{"compound": "B2 IrAl", "space_group": "Pm-3m", "system": "at 2.5 GPa", "method": "LDA", "mean Fermi speed [10⁵ m/s]": 4.561}
{"compound": "Al2(CN2)3", "space_group": "C2/m", "method": "r2SCAN", "calculated energy gap [eV]": 3.1}
{"compound": "Ta2CN", "space_group": "R-3m", "method": "r2SCAN", "calculated energy gap [eV]": 0.0}
{"compound": "ordered GaP0.5Sb0.5", "space_group": "R-3m", "method": "PBEsol", "average volume per atom [Å^3/atom]": 20}
{"compound": "PtHfS4", "space_group": "P2/m", "system": "2D form, 1 layer", "method": "PET-MAD-S 1.6+D3(BJ) (machine-learned potential)", "cleaving energy [J m-2]": 0.4}
{"compound": "CdI2-type HfS2", "method": "r2SCAN+rVV10, averaged at 300 K", "mean hole effective mass mh* [m_0]": 0.79}
{"compound": "Nb2B3", "space_group": "Cmcm", "method": "r2SCAN", "planar-surface αs [%]": 36, "localized surface plasmon resonance quality factor −ε1/ε2 at 450 nm": 0.08, "450 nm reflectivity [%]": 51, "450 nm reflectivity contrast between light polarizations [points]": 6}
{"compound": "MOS structure with TaC gate, 2.5 nm HfO2 dielectric and 0.5 nm SiO2 interlayer (1 Al in the capping plane, 3 N in the O plane)", "method": "PBE", "work of separation [J m-2]": 7.23}
{"compound": "LaBa2TaO6", "space_group": "C2/m", "system": "(010) surface, 9.1 Å film", "method": "PBEsol", "E_surf [J m-2]": 1.2}
{"compound": "ordered Mg0.5Zn0.5O", "space_group": "P4/mmm", "system": "+3% shear strain between [001] and [100]", "method": "r2SCAN", "CBM effective mass [m_0]": 0.26}
{"compound": "ordered AlTe0.5Se0.25S0.25", "space_group": "Pm", "system": "+0.5% biaxial strain in the (100) plane", "method": "PET-OMat-S (machine-learned potential)", "E_strained − E_unstrained [meV/atom]": 0.184, "⟨σ∥⟩ (tension positive) [GPa]": 0.184}
{"compound": "PbLiF3", "space_group": "Pm-3m", "method": "r2SCAN", "formation energy from the elements [eV/atom]": -2.8}
{"compound": "NiCaPF", "space_group": "P4/nmm", "method": "r2SCAN", "calculated energy gap [eV]": 0.0}
{"compound": "TiO2", "space_group": "Pmmn", "method": "HSE06+D3", "calculated direct band gap [eV]": 4.77, "ρ_calc [g/cm³]": 4.14, "ΔE vs. competing phases [meV/atom]": 73, "observed": "TiO2 (anatase, I41/amd): smallest direct gap 3.5 eV; TiO2 (phase not stated): density 4.26 g/cm³"}
{"compound": "CoI2", "space_group": "Pna21", "method": "r2SCAN+U+rVV10", "magnetization M [μB per atom]": 0.0}
{"compound": "In2BeF4", "space_group": "Pnma", "method": "r2SCAN", "calculated direct band gap [eV]": 2.92}
{"compound": "In4GaAs2Sb3", "space_group": "Cm", "system": "Zn substituting for In (site 3 of 4), 1 in 12", "method": "PBEsol", "substitution energy E_sub [eV]": 0.3}
{"compound": "Cd(OH)F·2H2O", "space_group": "Cm", "method": "r2SCAN+D4", "magnetization M [μB per atom]": 0.0}
{"compound": "AlMgP8", "space_group": "P-1", "method": "r2SCAN", "average volume per atom [Å^3/atom]": 18}
{"compound": "PaHO", "space_group": "F-43m", "method": "r2SCAN", "average volume per atom [Å^3/atom]": 13}
{"compound": "Mg2ZnN2", "space_group": "P-3m1", "method": "MS2", "remark": "doubtful", "hole eff. mass (directional harmonic avg.) [m_0]": 0.885}
{"compound": "spinel ZnGa2O4", "space_group": "Fd-3m", "system": "temperature: 300, bands: hse06, carriers: holes, doping: 19", "method": "derived from HSE06 and from r2SCAN's bands fitted to HSE06's (with spin-orbit coupling)", "calculated E_gap with SO coupling [eV]": 4.40}
{"compound": "SnS, doped with 10^18.4 cm⁻³ Na, grown at 300 °C with anion share 1", "method": "r2SCAN", "log₁₀(p/cm⁻³)": 19.45, "supersaturation Δμ [eV]": -0.305}
{"compound": "V2La2C3", "space_group": "C2/m", "method": "r2SCAN", "formation energy from the elements [eV/atom]": -0.4}